First-principles data

- Ca3BiO6 (R-3): r2SCAN (remark: without LO-TO splitting) highest Γ-point phonon frequency 595 cm⁻¹
- ZrTeSe4 (C2/m): rev-vdW-DF2 K0 31 GPa
- WZr4 (I4/m): PBEsol K0 106 GPa
- AgIn2Sr (R-3m): r2SCAN maximum ρλ over the transport axes 44.1 ×10⁻¹⁶ Ω m²
- Ga2GeN4Zn (Pmn2_1): r2SCAN+rVV10 K0 196 GPa
- Li2MgNpS4 (P2/m), 237Np Mössbauer spectrum: r2SCAN δ(Np) relative to NpAl2 -5 mm/s
- Al2SiTe (I-42d): r2SCAN+rVV10 energy separation between the two highest valence bands 0.00 eV
- 1T-HfSe2, scandium atom occupying a hafnium lattice site: r2SCAN+rVV10 with HSE06 band edges ε(0/−) − Ev 0.01 eV, Ec − ε(0/−) 1.14 eV
- Al2Au3Zn2 (C2/m): r2SCAN absorption cross section per unit volume of a small sphere in water from 400 to 700 nm 15 μm²/μm³, absorption cross section per unit volume of a small sphere in water from 700 to 1350 nm 3.6 μm²/μm³
- As4CdGa2Ge (I-42m): TASK reciprocal of the direction-averaged inverse hole effective mass 0.162 m₀
- BaHgS2 (Pmc2_1): r2SCAN+rVV10 net magnetization 0.00 μB per atom
- TmAu(100) grown on monoclinic HfZrO4(001) [ferroelectric hafnia (100)]: r2SCAN+rVV10 shortest interatomic distance across the interface 2.20 Å, dipole potential step across the interface -0.49 eV
- AgF4Hg (I4/mcm): r2SCAN me* 14.00 m₀
- Al4As3Sb (P-43m): r2SCAN with spin–orbit coupling (remark: The undoped crystal's own electrons and holes change the coefficient by 10 μV/K or more up to 10¹⁸ per cm³ at 900 K, and the second set's often at heavier doping and lower temperature too. Those values hang on the gap, and on giving electrons and holes the same relaxation time. r2SCAN usually makes a gap too narrow. HSE06 gives these bands a gap of 1.21 eV) intrinsic thermopower at 600 K with a scattering rate proportional to the density of states -765 μV/K, intrinsic thermopower at 900 K with a scattering rate proportional to the density of states -523 μV/K
- Ge4Ni15Rh (P4/mmm): r2SCAN average Bader charge of Ni -0.03 e, average Bader charge of Rh -0.29 e, average Bader charge of Ge 0.20 e
- MoRh2Zn (P4/mmm): r2SCAN main component Vzz of the EFG tensor at Zn -0.29 ×10²¹ V/m², EFG asymmetry parameter η at the Zn site 0.00, modulus of the zinc nuclear quadrupole coupling e²Qq/h 0.852 MHz, frequency of the uppermost Zn NQR line 0.255 MHz